Computed values

Task: estimate the MACE-MPA-0 (machine-learned potential) result for CoIr (P-3m1).
Answer: volume of the conventional unit cell (4 atoms) 52.06 Å³

Task: estimate the r2SCAN+rVV10 result for C₂₄H₃₈Cu₄I₆N₄O₄ (P1̄, triclinic).
Answer: volume of the conventional unit cell (80 atoms) 897.6 Å³

Task: estimate the DFT-HSE06 result for SnNb2O6 (C2/c).
Answer: volume of the conventional unit cell 467.3 Å³ and number of formula units Z 4

Task: estimate the PBE+D3(BJ) result for AlAgOSe (Pmm2, orthorhombic).
Answer: volume of the conventional unit cell (4 atoms) 95.31 Å³ and volume per atom 23.83 Å³

Task: estimate the r2SCAN+rVV10 result for CsKSiAs2 (C2/m).
Answer: volume of the conventional unit cell (Z = 4) 641.8 Å³

Task: estimate the PET-OMat-S+D3(BJ) (machine-learned potential) result for ordered Mg₀.₅Cd₀.₅Se (Pc, monoclinic).
Answer: volume of the conventional unit cell (8 atoms) 205.7 Å³ and volume per atom 25.72 Å³

Task: estimate the DFT-HSE06 result for Zn3O2F2 (F-43m).
Answer: volume of the conventional unit cell (Z = 8) 653.0 Å³

Q: What does DFT-r2SCAN give for BaThSc2PtGeN (P4/nmm)?
A: The volume of the conventional unit cell is 316.4 Å³ and the number of atoms in the cell is 14.

Task: estimate the DFT-HSE06 result for Li₇NTe₂ (Fd3̄m, cubic).
Answer: volume of the conventional unit cell 1478 Å³ and number of formula units Z 8

Q: What does r2SCAN+rVV10 give for the titanium nitride Ti₄N₃ (P6₃mc, hexagonal)?
A: The volume of the conventional unit cell is 148.8 Å³ and the number of formula units Z is 2.

Q: What does DFT-PBEsol give for zinc-blende GaAs (F-43m)?
A: The volume of the conventional unit cell (Z = 4) is 185.3 Å³.

Q: What does PBE+D3 give for CdTe (cadmium telluride)?
A: The volume of the conventional unit cell is 282.4 Å³ and the number of formula units Z is 4.

Task: estimate the DFT-r2SCAN result for Na₂S (sodium sulfide) (C2/c, monoclinic).
Answer: volume of the conventional unit cell (48 atoms) 1096 Å³ and volume per atom 22.84 Å³

Task: estimate the r2SCAN+U result for CuCoScF7 (P-1).
Answer: volume of the conventional unit cell (20 atoms) 242.8 Å³

Task: estimate the DFT-PBE result for Pr2Mn3Sn5 (Ibam).
Answer: volume of the conventional unit cell (Z = 4) 920.4 Å³ and volume per atom 23.01 Å³

Q: What does DFT-r2SCAN give for the ruthenium copper aluminum silicide RuCu₂AlSi (P4/mmm, tetragonal)?
A: The volume of the conventional unit cell is 123.7 Å³ and the number of formula units Z is 2.